Within rev-vdW-DF2, barium copper nitride (Ba2CuN2) [I4/mmm, no. 139] is found to have a density of states within about 0.2 eV of the Fermi level of 0.718 states/eV per atom.
Within r²SCAN, Ti4CP2 [Pbam, no. 55] is found to have a states at the Fermi level per eV per atom of its element (Ti 3d) of 1.13, a states at the Fermi level per eV per atom of its element (C 2p) of 0.036 and a states at the Fermi level per eV per atom of its element (P 3p) of 0.040.